Simulation summary

| crystal | space group | method | result |
|---|---|---|---|
| tetragonal YAgOSe | P4/nmm, no. 129 | r2SCAN | electron Frohlich coupling 1.27; electron polaron binding 37 meV; electron polaron mass 0.33 m_e; hole Frohlich coupling 2.34; hole polaron binding 70 meV; hole polaron mass 1.1 m_e |
| orthorhombic RbAuO2 | Cmcm, no. 63 | r2SCAN | electron Frohlich coupling 4.67; electron polaron binding 148 meV; electron polaron mass 7.1 m_e; hole Frohlich coupling 6.54; mean longitudinal polar phonon 30 meV |
| trigonal BaZrWO6 | P-31c, no. 163 | r2SCAN | electron Frohlich coupling 4.91; electron polaron binding 325 meV; electron polaron mass 9.1 m_e; hole Frohlich coupling 3.63; hole polaron binding 232 meV; hole polaron mass 2.8 m_e |
| tetragonal Zn2TeSe | I-42d, no. 122 | r2SCAN+rVV10 and r2SCAN | electron Frohlich coupling 0.290; electron polaron binding 8.3 meV; electron polaron mass 0.12 m_e; hole Frohlich coupling 0.585; hole polaron binding 17 meV; mean longitudinal polar phonon 28 meV |
| orthorhombic Ca(SCN)2·2H2O | Pnma, no. 62 | r2SCAN+rVV10 and r2SCAN | electron Frohlich coupling 6.59; hole Frohlich coupling 7.18; mean longitudinal polar phonon 36 meV |
| half-Heusler TiPdSn | F-43m | r2SCAN | electron Frohlich coupling 0.201; electron polaron binding 6.0 meV; electron polaron mass 0.98 m_e; hole Frohlich coupling 0.243; hole polaron binding 7.3 meV; hole polaron mass 1.5 m_e |
| rhombohedral Zn3Al2Se6 | R3, no. 146 | r2SCAN | electron Frohlich coupling 0.525; electron polaron binding 17 meV; electron polaron mass 0.19 m_e; hole Frohlich coupling 1.53; hole polaron binding 49 meV; hole polaron mass 1.6 m_e |
| orthorhombic SrEr2S4 | Pnma, no. 62 | r2SCAN | electron Frohlich coupling 1.72; electron polaron binding 62 meV; electron polaron mass 0.71 m_e; hole Frohlich coupling 2.42; hole polaron binding 90 meV; mean longitudinal polar phonon 35 meV |